Compound & Space group & Case & Method & Remark & Result & experiment \\
\hline
palladium scandium oxide (PdSc2O4) & P2_1/c & - & r2SCAN meta-GGA & - & volume 12 Å³/atom & - \\
Cu6Zn3Sn3Se4S8 & Cm & Sn-site vacancy, Wyckoff site 2a, x = 0.33, y = 0, z = 0.17 & r2SCAN with HSE06 band edges & - & unpaired electrons (charge -2) 2 & - \\
PbPaF7 & P21/m & - & r2SCAN meta-GGA & - & calculated least direct gap 3.93 eV; calculated band gap with spin-orbit coupling 3.69 eV & - \\
tungstenite (tungsten disulphide) & P6_3/mmc & substitutional Ga on the W site & r2SCAN+rVV10 with HSE06 band edges & further charges may be stable & transition level above valence band (0/-1) 0.50 eV; transition level below conduction band (0/-1) 1.08 eV & - \\
AgCrSnS4 & Imma & - & r2SCAN and PBEsol+U & - & highest polar longitudinal frequency 366 cm-1 & - \\
VCuAl2 & P4/mmm & - & r2SCAN-L & - & volume 13 Å³/atom & - \\
In-Ga-Sn compound In8Ga2Sn & C2/m & - & r2SCAN meta-GGA & - & electrons per atom (filled shells, In 5s) 1.3; band centre from the Fermi level (filled shells, In 5s) -4.60 eV; electrons per atom (filled shells, In 5p) 1.7; band centre from the Fermi level (filled shells, In 5p) -3.71 eV; electrons per atom (filled shells, Ga 4s) 1.3; band centre from the Fermi level (filled shells, Ga 4s) -5.50 eV & - \\
dysprosium vanadium boride (DyVB4) & Pbam & - & r2SCAN meta-GGA & - & volume 10 Å³/atom & - \\
BaLaScTiO6 & R3 & - & HSE06 hybrid DFT & - & calculated least direct gap 4.58 eV & - \\
thallium manganese gallium selenide (Tl2MnGaSe4) & I-4 & - & r2SCAN+rVV10 & - & band centre from the valence band top (filled shells, Ga 4s) -7.27 eV; electrons per atom (filled shells, Ga 4p) 1.8; electrons per atom (filled shells, Se 4p) 4.6; band centre from the valence band top (filled shells, Se 4p) -2.28 eV & - \\
Ba-Sr-Au compound BaSr6Au3 & P2_1/m & - & r2SCAN meta-GGA & - & calculated band gap 0.0 eV & - \\
amorphous B60H34Si6 at 1.976 g/cm³ & - & - & r2SCAN meta-GGA & a learned potential made the glass & static dielectric constant 9.579 & - \\
SrGaGe & P63/mmc & - & r2SCAN meta-GGA & - & shear modulus 39.7 GPa; Young's modulus 94.4 GPa; Poisson ratio 0.19; density 5.11 g/cm³; hydrostatic bulk modulus 48.9 GPa; universal anisotropy index 0.33 & - \\
rutile ruthenium oxide & - & (110) surface plane & DFT (PBEsol) & - & work function 5.3 eV & RuO2 (P42/mnm): work function = 5 eV \\
strontium titanium niobium boride (Sr2TiNbB8) & Immm & - & DFT (PBEsol) & - & calculated band gap 0.0 eV & - \\
Bi2Se3O10(110)/BaS(100) stack & - & - & r2SCAN+rVV10 & - & work of separation 0.467 J/m²; shortest distance across 2.24 Å; interface dipole 1.16 eV & - \\